Calculated properties

Compound & Symmetry & System & Functional & Result \\
\hline
NiRh2S4 & C2/m & - & r2SCAN & mean atomic volume 16.2 A^3/atom \\
Cs3BaGe2Br9 & P-3m1 & - & r²SCAN+rVV10 & distance to the convex hull 64 meV per atom; energy of cohesion 3.28 eV per atom; crystal density 4.10 g cm⁻³ \\
pyrophanite (MnO3Ti) & R-3, #148 & geometry: r2SCAN+U & PBE0 & calculated smallest direct gap 4.40 eV \\
CsCeIn2Br6 & R3 & - & r²SCAN+U & distance to the convex hull 49 meV per atom; crystal density 3.82 g cm⁻³ \\